Task: estimate the r2SCAN shifted to the HSE06 gap result for monoclinic Eu<sub>6</sub>Mg<sub>7</sub>H<sub>26</sub> (C2/m).
Answer: refractive index at long wavelengths 2.17, electronic permittivity 4.70, refractive index at 589 nm 2.51, birefringence at long wavelengths 0.014, birefringence at 589 nm 0.061 and onset of direct absorption at 1 per μm 2.22 eV

Task: estimate the LDA result for the Ru<sub>Fe</sub> defect in monoclinic CuFeI<sub>4</sub> (C2) (substitution level 1/6) (remark: doubtful: a missing or small moment may come from starting with too little spin, or none).
Answer: net spin moment of the cell 3.999 μB

Q: What does r2SCAN with HSE06 band edges give for the Zn<sub>Sn</sub> defect in tetragonal Zn<sub>2</sub>SnSiP<sub>4</sub> (I-4) (remark: further charges may be stable)?
A: The unpaired electrons (charge 0) is 0.00, the unpaired electrons (charge -1) is 1 and the unpaired electrons (charge -2) is 0.00.

Q: What does r2SCAN+rVV10 give for orthorhombic CsK<sub>2</sub>AlAs<sub>2</sub> (Ibam)?
A: The hole mass (along a) is 0.49 m_e, the hole mass (along c) is 0.72 m_e and the hole mass (along b) is 4.0 m_e.